Calculated properties

optB88-vdW gives Al₄PAs₂Sb (#82) a volume of the conventional unit cell of 396.1 Å³, a number of atoms in the cell of 16 and a volume per atom of 24.75 Å³.